[r2SCAN with HSE06 band edges] ordered LiTa0.5Nb0.5O3 (space group No. 146), V_O center, 9b site (0.05, 0.34, 0.78), under growth conditions most favorable to the defect (remark: further charges may be stable): midgap formation energy = -0.38 eV
[r2SCAN with HSE06 band edges] AgCd2GaS4 (space group No. 121), Ga_Cd center, optimal growth conditions for forming the defect: midgap formation energy = 0.01 eV
[r2SCAN with HSE06 band edges] SrCuScSe2S (space group No. 63), F_S center, optimal growth conditions for forming the defect (remark: further charges may be stable): midgap formation energy = 1.51 eV
[r2SCAN+rVV10 with HSE06 band edges] InBr3 (space group No. 148), In_i center, optimal growth conditions for forming the defect (remark: further charges may be stable): midgap formation energy = 0.39 eV
[r2SCAN with HSE06 band edges] CaTi2O5 (space group No. 55), F_O center, 4f (0, 0.5, 0.29), growth limit minimizing the defect's ΔH_f (remark: further charges may be stable): midgap formation energy = -1.36 eV
[r2SCAN with HSE06 band edges] ordered ZnGeAs0.5P1.5 (space group No. 5), V_Zn center, optimal growth conditions for forming the defect (remark: further charges may be stable): midgap formation energy = 1.48 eV
[r2SCAN+rVV10 with HSE06 band edges] 2H-MoSe2, Re_Mo center, optimal growth conditions for forming the defect (remark: The perfect crystal gains by a distortion that a defect or a carrier set off in another calculation, so it is probably unstable at 0 K, and these numbers are for the undistorted form): midgap formation energy = 0.71 eV
[r2SCAN with HSE06 band edges] FeSe2 (space group No. 205), Br_Se center, optimal growth conditions for forming the defect: midgap formation energy = 1.51 eV
[r2SCAN with HSE06 band edges] chalcopyrite AgGaS2, F_S center, optimal growth conditions for forming the defect: midgap formation energy = 1.18 eV
[r2SCAN with HSE06 band edges] P2Te2O9 (space group Cc), F on O's site, site 4a at 0.07 0.09 0.17, in the growth that favours it most (remark: further charges may be stable): midgap formation energy = 0.76 eV
[r2SCAN with HSE06 band edges] AgCuHgSiS4 (space group No. 82), Hg_Ag center, optimal growth conditions for forming the defect: midgap formation energy = 0.13 eV
[r2SCAN+rVV10 with HSE06 band edges] ordered SrSe0.25S0.75 (space group No. 12), V_Sr center, 4i site, fractional coordinates 0.37, 0, 0.13, growth regime where this defect forms most readily: midgap formation energy = 1.36 eV
[r2SCAN with HSE06 band edges] orthorhombic perovskite YGaO3, V_Ga center, optimal growth conditions for forming the defect (remark: further charges may be stable): midgap formation energy = 1.32 eV
[r2SCAN+rVV10 with HSE06 band edges] CaB5O8(OH)·H2O (space group No. 14), H_i center, optimal growth conditions for forming the defect: midgap formation energy = 1.18 eV
[r2SCAN with HSE06 band edges] BaBiSbO6 (space group No. 163), H_i center, in equilibrium with the host's decomposition products (remark: further charges may be stable): midgap formation energy = 0.02 eV
[r2SCAN with HSE06 band edges] Lu6Ge4O17 (space group P2/c), Zr on Lu's site, site 4g at 0.33 0.41 0.69, in the growth that favours it most: midgap formation energy = -0.11 eV
[r2SCAN with HSE06 band edges] Nb3Sb2Te5 (space group I-43m), N on Te's site, site 12d at 0.25 0.5 0, in the growth that favours it most (remark: further charges may be stable): midgap formation energy = 4.44 eV
[r2SCAN+rVV10 with HSE06 band edges] defect chalcopyrite CdAl2Te4 (space group I-4), Al on Cd's site, in the growth that favours it most: midgap formation energy = 0.08 eV
[r2SCAN with HSE06 band edges] delta′-SrSiO3 (space group P21/c), interstitial Si, in the growth that favours it most: midgap formation energy = 3.08 eV
[r2SCAN+rVV10 with HSE06 band edges] CsPrS2 (space group No. 166), Mg_Pr center, optimal growth conditions for forming the defect (remark: further charges may be stable): midgap formation energy = 1.10 eV
[r2SCAN+rVV10 with HSE06 band edges] BaYCuSe3 (space group No. 63), V_Ba center, optimal growth conditions for forming the defect (remark: further charges may be stable): midgap formation energy = 0.11 eV
[r2SCAN with HSE06 band edges] Ca3AsN (space group No. 62), Se_As center, optimal growth conditions for forming the defect (remark: further charges may be stable): midgap formation energy = -0.06 eV
[r2SCAN with HSE06 band edges] monoclinic BaSi2O5, As_Si center, at (0.07, 0.11, 0.77), Wyckoff 8f, defect E_form minimized over allowed chemical potentials (remark: further charges may be stable): midgap formation energy = 1.59 eV
[r2SCAN+rVV10 with HSE06 band edges] Rb2AgAs3Se6 (space group P21/c), Rb vacancy, site 4e at 0.08 0.11 0.23, in the growth that favours it most: midgap formation energy = 0.38 eV
[r2SCAN with HSE06 band edges] B2AsP (space group No. 115), P_As center, optimal growth conditions for forming the defect: midgap formation energy = -0.08 eV
[r2SCAN+rVV10 with HSE06 band edges] YAgTe2 (space group P-421m), interstitial Te, in the growth that favours it most: midgap formation energy = 1.47 eV
[r2SCAN+rVV10 with HSE06 band edges] HgZn2Te3 (space group No. 9), Te_i center, optimal growth conditions for forming the defect: midgap formation energy = 2.43 eV
[r2SCAN with HSE06 band edges] YSc5N6 (space group No. 12), V_Y center, optimal growth conditions for forming the defect: midgap formation energy = 5.33 eV
[r2SCAN with HSE06 band edges] γ-Ca2SiO4 (space group No. 62), Si_i center, optimal growth conditions for forming the defect (remark: further charges may be stable): midgap formation energy = 2.93 eV
[r2SCAN with HSE06 band edges] ordered CuGaTe0.5S1.5 (space group No. 5), H_i center, optimal growth conditions for forming the defect (remark: further charges may be stable): midgap formation energy = 1.81 eV
[r2SCAN+rVV10 with HSE06 band edges] rock-salt SrSe (space group Fm-3m), Se vacancy, in the growth that favours it most (remark: further charges may be stable): midgap formation energy = -0.53 eV
[r2SCAN with HSE06 band edges] Mg5CdO6 (space group No. 12), Mg_i center, optimal growth conditions for forming the defect (remark: further charges may be stable): midgap formation energy = 6.52 eV